Formula	Space group	Case	Functional	Calculated bandgap [eV]	experiment
ZnIn2SnN4	Pm	on the lattice of ZnGa2SnN4	DFT-HSE06	1.05	-
Be5Mn2Nb4Si	No. 38	-	DFT-r2SCAN	0.00	-
thiourea (CH4N2S) phase VI	Pnma	at 3 GPa	DD-r2SCANH	5.33	-
ordered Rb1.5K0.5CuP	No. 6	-	DFT-HSE06	1.86	-
NaMg2AlSe4	I-42m	-	DFT-HSE06	3.57	-
C8H8N2Se	No. 14	-	DFT-HSE06	3.88	-
U3Rb4Se10	No. 139	-	DFT-HSE06	0.00	-
Mg6Ba2Si2Ge	No. 38	-	DFT-PBEsol	0.00	-
MnSr2O2F2	No. 139	at the lattice parameters of Sr2CuO2F2	BLYP	0.00	-
LiFeVP2O8F2	No. 1	-	DFT-HSE06	3.09	-
Nb4HgAlC2	P-6m2	-	PBEsol+DMFT	0.00	-
Ba2Zn2O2SeTe	P3m1	(11-20) surface, 8.4 Å film	DFT-HSE06	3.03	-
GaIrCaBa	No. 160	-	DFT-HSE06	0.00	-
VCr2Tl2Se6	No. 12	-	DFT-HSE06	0.00	-
ordered Rb0.5Li0.5TlBr0.5Cl1.5	No. 6	-	DFT-HSE06	4.16	-
ordered Hf1.5Ti1.5Si2	No. 38	-	DFT-HSE06	0.00	-
BaAsS2	No. 14	-	r2SCAN+rVV10	1.52	-
Co4Hf3V	Im-3m	-	DFT-HSE06	0.00	-
Hf3Si2	No. 127	(001) plane strained biaxially by +1%, remaining dimensions unchanged	HSE12s+SOC	0.00	-
Ba7Sr5W4N16	P21	-	DFT-HSE06	3.22	-
Zn3LiKO4	No. 8	-	GW (G₀W₀@r2SCAN)	3.55	-
Rb3Mn2Cl4F3	Imm2	-	DFT-HSE06	5.53	-
needle-like SrHfSe3	Pnma	-	DFT-HSE06	0.89	-
barium polonide (BaPo)	No. 225	-	r2SCAN+rVV10	1.74	-
SnCs2Po3	No. 12	-	r2SCAN+rVV10	0.61	-
ordered HgS0.5Se0.5	No. 122	-	HISS	0.41	-
orthorhombic lanthanum dititanate	No. 36	-	DFT-HSE06	4.39	La2Ti2O7 (monoclinic perovskite, P21): band gap = 3.8 eV
Al3P2As	No. 12	atomic ordering with C2/m symmetry	HSE03	0.00	-
Fr2BaAm2O7	I4/mmm	-	DFT-HSE06	2.76	-
Al7Ti3	No. 12	under biaxial strain of -3.6% in the (001) plane	DFT-PBEsol	0.00	-
Cu5S2Cl2	No. 12	-	DFT-r2SCAN	0.00	-
NaTiS2	P-3m1	-	DFT-HSE06	0.00	-